Calculated properties

monoclinic C₂Mo₂Ti (C2/c, #15) was studied in r²SCAN, where its ΔE_hull equals 105 meV per atom, its E_coh equals 6.64 eV per atom, its DOS(E_F) equals 0.42 per eV per atom, its unenhanced Sommerfeld coefficient γ equals 4.95 mJ/(mol K²) and its density equals 7.49 g cm⁻³.

orthorhombic Ce₂KSe₄ (Imma, #74) was studied in r2SCAN+rVV10, where its ΔE_hull equals 96 meV per atom, its E_coh equals 4.80 eV per atom, its DOS(E_F) equals 1.52 per eV per atom, its unenhanced Sommerfeld coefficient γ equals 25.06 mJ/(mol K²) and its density equals 4.55 g cm⁻³.

Hf3Sn (Pm-3m) was studied in r²SCAN, where its ΔE_hull equals 23 meV per atom, its E_coh equals 5.85 eV per atom, its DOS(E_F) equals 0.63 per eV per atom, its unenhanced Sommerfeld coefficient γ equals 5.96 mJ/(mol K²), its density equals 12.61 g cm⁻³ and its formation energy with SOC equals -0.266 eV per atom.

tetragonal N₃Zr₄ (I4/mmm, #139) was studied in r²SCAN, where its ΔE_hull equals 30 meV per atom, its E_coh equals 6.98 eV per atom, its DOS(E_F) equals 0.48 per eV per atom, its unenhanced Sommerfeld coefficient γ equals 7.84 mJ/(mol K²) and its density equals 6.97 g cm⁻³.

cubic Ba₂Ir₃O₉ (I23, #197) was studied in r²SCAN, where its ΔE_hull equals 0.0 meV per atom, its E_coh equals 5.24 eV per atom, its DOS(E_F) equals 0.33 per eV per atom, its unenhanced Sommerfeld coefficient γ equals 10.9 mJ/(mol K²), its density equals 7.82 g cm⁻³ and its formation energy with SOC equals -1.626 eV per atom.

rhombohedral AuInRh₂Sc₄ (R-3m, #166) was studied in r²SCAN, where its ΔE_hull equals 101 meV per atom, its E_coh equals 4.90 eV per atom, its DOS(E_F) equals 0.67 per eV per atom, its unenhanced Sommerfeld coefficient γ equals 12.56 mJ/(mol K²), its density equals 7.74 g cm⁻³ and its formation energy with SOC equals -0.805 eV per atom.

Within r²SCAN, trigonal HfPSbZr (P-3m1, #164) is found to have a ΔE_hull of 0.0 meV per atom, an E_coh of 5.69 eV per atom, a DOS(E_F) of 0.23 per eV per atom, an unenhanced Sommerfeld coefficient γ of 2.16 mJ/(mol K²), a density of 8.38 g cm⁻³ and a formation energy with SOC of -1.198 eV per atom.

Within r²SCAN, cubic BaFeGa₃ (Pm-3m, #221) is found to have a ΔE_hull of 126 meV per atom, an E_coh of 3.35 eV per atom, a DOS(E_F) of 0.34 per eV per atom, an unenhanced Sommerfeld coefficient γ of 3.95 mJ/(mol K²) and a density of 6.29 g cm⁻³.

Within r²SCAN, tetragonal CaGePtSi₂ (I4mm, #107) is found to have a ΔE_hull of 56 meV per atom, an E_coh of 4.84 eV per atom, a DOS(E_F) of 0.27 per eV per atom, an unenhanced Sommerfeld coefficient γ of 3.15 mJ/(mol K²), a density of 6.59 g cm⁻³ and a formation energy with SOC of -0.640 eV per atom.

Within r²SCAN, orthorhombic Mg₄Rh₄Y₃ (Immm, #71) is found to have a ΔE_hull of 80 meV per atom, an E_coh of 4.28 eV per atom, a DOS(E_F) of 0.38 per eV per atom, an unenhanced Sommerfeld coefficient γ of 9.9 mJ/(mol K²) and a density of 5.85 g cm⁻³.

tetragonal GeNi₃Rh₄ (I4/mmm, #139) was studied in r²SCAN, where its ΔE_hull equals 50 meV per atom, its E_coh equals 5.08 eV per atom, its DOS(E_F) equals 0.61 per eV per atom, its unenhanced Sommerfeld coefficient γ equals 11.52 mJ/(mol K²) and its density equals 10.73 g cm⁻³.

hexagonal Ag₂Cu₃Sr (P6/mmm, #191) was studied in r²SCAN, where its ΔE_hull equals 101 meV per atom, its E_coh equals 3.25 eV per atom, its DOS(E_F) equals 0.39 per eV per atom, its unenhanced Sommerfeld coefficient γ equals 5.52 mJ/(mol K²) and its density equals 7.57 g cm⁻³.